According to DFT (PBEsol), tetragonal CuHg$_2$GaSe$_4$ (#121) has a calculated E$_{gap}$ of 0.00 eV. According to DFT (r2SCAN), NiRh3As2 (Ibam) has an absorptive part of the interband relative permittivity at 0.5 eV of 33, an absorptive part of the interband relative permittivity at 0.75 eV of 22, an absorptive part of the interband relative permittivity at 1 eV of 19, an absorptive part of the interband relative permittivity at 1.25 eV of 26, an absorptive part of the interband relative permittivity at 1.5 eV of 28 and an absorptive part of the interband relative permittivity at 2 eV of 20. According to r²SCAN+rVV10, tetragonal BaAu$_2$SnSb (#119) has a ħω_p (intraband, unscreened) of 3.92 eV, a smallest eigenvalue of the unscreened plasma frequency tensor of 3.32 eV, a lowest plasmon energy of 11.47 eV, a −ε′/ε″ (633 nm) of 0.64, a fraction of incident sunlight absorbed by an opaque specimen of 38 % and a luminous transmittance of a 10 nm thick film of 45 %. According to r²SCAN+rVV10 with HSE06 band edges, C on O's site in LiTlHPO3 (C2) (site 4c at 0.14 0.19 0.27) has a (3+/2+) charge transition level above the VBM of 0.69 eV, a (3+/2+) charge transition level below the CBM of 4.45 eV, a (2+/+) charge transition level above the VBM of 1.42 eV, a (2+/+) charge transition level below the CBM of 3.72 eV, a (+/0) charge transition level above the VBM of 1.99 eV and a (+/0) charge transition level below the CBM of 3.15 eV. At the DFT (r2SCAN) level, monoclinic Ba$_2$Ni$_5$Ge$_4$ (#12) shows an avg. Bader vol. (Ba) of 27.5 Å^3, an avg. Bader vol. (Ni) of 14.2 Å^3 and an avg. Bader vol. (Ge) of 21.1 Å^3. According to r²SCAN+U+rVV10, orthorhombic C$_4$H$_6$MnO$_6$ (#19) has a Néel point of 3.5 K, a magnetic ordering temperature in the mean-field approximation of 5.9 K, a θ$_{CW}$ of -7.1 K, a magnon bandwidth W of 0.67 meV, a spin-wave velocity v$_{sw}$ (maximum) of 0.32 km s⁻¹ and a spin-wave velocity along the slowest direction of 0.17 km s⁻¹. According to rVV10, trigonal MnBr$_2$ (#164) (remark: in its own antiferromagnetic order) has a net magnetization of 0.00 μ_B/atom. At the MS0 level, germanium at the gallium position in hexagonal Hf$_3$Ta$_2$Ga$_3$ (#193) (site fraction 1/12) shows a N(E) within ~0.4 eV of E$_F$ of 0.509 states/eV per atom. According to r²SCAN with HSE06 band edges, C on O's site in Li4WO5 (P-1) (site 2i at 0.37 0.18 0.96) (remark: further charges may be stable) has a (4+/2+) charge transition level above the VBM of 2.62 eV, a (4+/2+) charge transition level below the CBM of 2.44 eV, a (2+/2-) charge transition level above the VBM of 2.96 eV and a (2+/2-) charge transition level below the CBM of 2.10 eV. According to DFT (r2SCAN), SrRhIrGa2 (I-4m2) has a formation energy of -0.71 eV per atom. According to DFT (r2SCAN), monoclinic NiPtZn (#12) has a total spin moment (SOC included) of 0.60 μB per formula unit. According to DFT (r2SCAN), rhombohedral In$_5$Sn (#155) has a 5s-projected local density of states at the Fermi level per eV per indium atom of 0.13, a 5p-projected local density of states at the Fermi level per eV per indium atom of 0.31, a 5s-projected local density of states at the Fermi level per eV per tin atom of 0.080 and a 5p-projected local density of states at the Fermi level per eV per tin atom of 0.51. According to r²SCAN+rVV10, monoclinic NbWSeS$_3$ (#6) has a luminous transmittance of a 10 nm thick film of 52 %, a width of the hyperbolic frequency range of 0.24 eV and a mean imaginary part of the interband dielectric function from 800 to 2500 nm of 6.3. According to DFT (PBEsol), Au5Al3 (P4/mmm) has a lowest zone-centre optic mode frequency (negative when imaginary) of 30.00 cm^-1. At the DFT (r2SCAN) level, tetragonal Ag$_2$Au$_3$ (#83) shows a resistivity–mean free path product along the worst axis of 11.2 ×10⁻¹⁶ Ω m². According to r²SCAN with HSE06 band edges, aluminum at the silicon position in monoclinic KSi$_2$P$_3$ (#15) (8f position, fractional coordinates 0.25, 0.19, 0.75, synthesis conditions most favouring the defect) has a ΔE$_f$(q = 0) with the Fermi energy at the VBM of 1.15 eV and a ΔE$_f$(q = -1) with the Fermi energy at the VBM of 1.38 eV. According to hybrid DFT (HSE06), tetragonal Rb$_3$Pa$_2$S$_5$Br$_2$ (#139) has a size of the largest magnetic moment inside any protactinium atomic sphere of 0.47 μB. At the DFT (r2SCAN) level, tetragonal LaMg$_2$GaSi (#107) shows a volume-specific absorption cross-section σ$_{abs}$/V of a small sphere in H₂O (400–700 nm) of 15 μm²/μm³ and a volume-specific absorption cross-section σ$_{abs}$/V of a small sphere in H₂O (700–1350 nm) of 6.6 μm²/μm³. According to DFT (r2SCAN), cubic MgO$_2$ (#205) has an average on-site force constant of Mg of 188 N/m and an average on-site force constant of O of 249 N/m. According to PBEsol+DMFT at 600 K with a fixed double counting, LaMnB (P4/nmm) (double counting: fixed, bands: pbesol, kelvin: 600) has a magnetic-ion contribution to the states at the poorer edge of the DMFT gap (0 if there is no gap or a wide band sets it) of 0.00 % and a DMFT average long-lived local moment per Mn atom of 1.35 μB. At the DFT (r2SCAN) level, tetragonal Th$_2$RuPt$_3$Si$_4$ (#115) shows a size of the Ru NMR quadrupolar coupling C$_Q$ of 145 MHz and a maximum ruthenium nuclear quadrupole resonance (NQR) frequency of 43.4 MHz. According to r²SCAN+rVV10, trigonal Ac$_6$ZnSi$_2$S$_{14}$ (#143) has a distance between the nearest silicon and sulfur atoms of 2.10 Å, a distance between the nearest zinc and sulfur atoms of 2.26 Å and a distance between the nearest actinium and sulfur atoms of 2.92 Å. At the DFT (r2SCAN) level, ZrAg2 (I4/mmm) shows a site magnetic moment (max.) of 0.37 μB, a net magnetization of 0.00 T, an absolute DOS spin polarization at E$_F$ of 0.00 % and a FM stabilisation energy against the most favourable competing order of -5.9 meV per magnetic atom. According to DFT (r2SCAN), Sr2Cu2HfS5 (C2/m) has an average on-site force constant of Sr of 72 N/m, an average on-site force constant of Cu of 70 N/m, an average on-site force constant of Hf of 138 N/m and an average on-site force constant of S of 120 N/m. According to LAK, RbCdYBr5Cl (P1) has an electron band mass of 0.60 m0. At the r²SCAN+U level, monoclinic Mg$_2$FeNb$_2$O$_8$ (#15) shows an elastic tensor component C$_{11}$ of 224 GPa, an elastic tensor component C$_{12}$ of 100 GPa, an elastic tensor component C$_{13}$ of 98.2 GPa, an elastic tensor component C$_{22}$ of 226 GPa, an elastic tensor component C$_{23}$ of 103 GPa and an elastic tensor component C$_{33}$ of 275 GPa. According to hybrid DFT (HSE06), Ge3Si (P21/m) has a calculated minimum vertical band gap of 0.576 eV. At the HISS level, cubic Ti$_2$Rh$_6$B (111) (#225) (film 9.0 angstroms in thickness) shows a calculated E$_{gap}$ of 0.00 eV. At the r²SCAN with HSE06 band edges level, fluorine at the oxygen position in monoclinic Cs$_2$C$_2$O$_4$ (#14) (Wyckoff position 4e (0.5, 0.15, 0.77), at the chemical potential limit most favorable to the defect) (remark: further charges may be stable) shows a ΔE$_f$(q = +1) with the Fermi energy at the VBM of -0.36 eV, a ΔE$_f$(q = 0) with the Fermi energy at the VBM of 2.27 eV and a ΔE$_f$(q = -1) with the Fermi energy at the VBM of 5.97 eV. According to DFT (r2SCAN), orthorhombic In$_3$AlP$_3$As (#38) (+2.4% biaxial strain in (010), no Poisson relaxation) has a calculated minimum vertical band gap of 0.963 eV. According to DFT (PBEsol), trigonal CdZn$_3$S$_2$Se$_2$ (#156) has a lowest zone-centre optic mode frequency (negative when imaginary) of 37.11 cm^-1. At the MEAM (force field) level, D03-ordered Fe$_3$Al (+1.2% (111) biaxial strain) shows a lowest zone-centre optic mode frequency (negative when imaginary) of 222.3 cm^-1.